{"compound": "Cu4Zn8Sn", "space_group": "C2/m", "system": "Cd_{Zn} (14-fold site), 1 out of 16", "method": "PET-MAD-S 1.6 (machine-learned potential)", "substitutional energy [eV]": 0.29}
{"compound": "SrSnSSe", "space_group": "Pmm2", "method": "r²SCAN", "ΔHf [eV atom⁻¹]": -1.41}
{"compound": "Sn5BiSb4", "space_group": "I4/mmm", "method": "r2SCAN+rVV10", "elastic stiffness C11 [GPa]": 97.3, "elastic stiffness C12 [GPa]": 59.5, "elastic stiffness C13 [GPa]": 19.0, "elastic stiffness C33 [GPa]": 145, "elastic stiffness C44 [GPa]": 18.8, "elastic stiffness C66 [GPa]": 60.4}
{"compound": "Mn3F8", "space_group": "Cc", "method": "HSE06", "computed band gap energy Eg of the free-standing monolayer [eV]": 2.74}
{"compound": "KLu2Sc3Ir4Au2", "space_group": "P4/mmm", "method": "PBEsol", "ρ_calc [g/cc]": 12.42, "energy relative to the most stable decomposition products [meV per atom]": 65, "D(EF) [per eV per atom]": 0.31}
{"compound": "NaRbBi2O4", "space_group": "C2", "method": "r2SCAN+D3(BJ)-ATM", "direction-averaged hole mass mh (harmonic mean) [m₀]": 1.825}
{"compound": "Ge2SiS4", "space_group": "P2_1/c", "method": "r2SCAN+rVV10", "remark": "without LO-TO splitting", "maximum zone-center phonon frequency (no LO-TO splitting) [cm⁻¹]": 570}
{"compound": "CaLa2Ta2N6", "space_group": "I4/mmm", "method": "r²SCAN", "main component Vzz of the EFG tensor at Ca [×10²¹ V/m²]": -0.66, "quadrupole asymmetry parameter for calcium": 0.00, "size of the Ca NMR quadrupolar coupling CQ [MHz]": 0.651, "highest-frequency Ca NQR line [MHz]": 0.139, "main component Vzz of the EFG tensor at La [×10²¹ V/m²]": -14.2, "quadrupole asymmetry parameter for lanthanum": 0.00}
{"compound": "MgZn4Se5", "space_group": "P3m1", "method": "a switching path (energies and Berry phases in r2SCAN+rVV10)", "intrinsic coercive field [MV/cm]": 63.6}
{"compound": "BaAu6Ga2Ge2", "space_group": "P-1", "method": "r²SCAN", "size of the Ga NMR quadrupolar coupling CQ [MHz]": 15.1, "highest-frequency Ga NQR line [MHz]": 8.12, "main component Vzz of the EFG tensor at Ge [×10²¹ V/m²]": -4.56, "quadrupole asymmetry parameter for germanium": 0.71, "size of the Ge NMR quadrupolar coupling CQ [MHz]": 21.6, "highest-frequency Ge NQR line [MHz]": 3.45}
{"compound": "Hf4Pt4Zn3Cd", "space_group": "P-1", "system": "+2.4% biaxial strain in the (010) plane, other dimensions held", "method": "PBEsol", "density of states N(E) averaged over approximately EF ± 0.4 eV [states/eV per atom]": 0.449, "strain energy [meV per atom]": 22.30, "mean in-plane stress σ∥ (positive = tensile) [GPa]": 8.273}
{"compound": "SnGeSi4", "space_group": "R-3m", "method": "HSE06", "computed VBM–CBM gap [eV]": 0.43}
{"compound": "Y2CuAuGe2", "space_group": "P3m1", "method": "r²SCAN", "density of states at the Fermi level [per eV per atom]": 0.14}
{"compound": "Cs3Rb2NpO6", "space_group": "C2/m", "method": "r2SCAN shifted to the HSE06 gap", "direct optical absorption onset E_onset at 1 μm⁻¹ [eV]": 4.25, "computed absorption onset relative to the band gap [eV]": 1.00, "direct optical absorption onset E_onset at 10 μm⁻¹ [eV]": 4.42, "direct absorption coefficient at 589 nm [per μm]": 0.00, "η_max of an ideal 0.5 μm thick solar cell (direct transitions only) [%]": 0.1}
{"compound": "NiRhIn2", "space_group": "P4/mmm", "method": "r²SCAN", "Ni 3d orbital occupancy per atom": 9.0, "Ni 3d-band center vs. EF (occupied states) [eV]": -1.66, "Rh 4d orbital occupancy per atom": 8.5, "Rh 4d-band center vs. EF (occupied states) [eV]": -2.57, "In 5s orbital occupancy per atom": 1.0, "In 5s-band center vs. EF (occupied states) [eV]": -6.87}
{"compound": "Ho2HfS5", "space_group": "Pnma", "system": "300 K", "method": "r²SCAN", "median heat-carrier MFP [nm]": 44, "median velocity of the phonons responsible for heat conduction [km/s]": 2.4, "median lifetime of heat-carrying phonons [ps]": 17}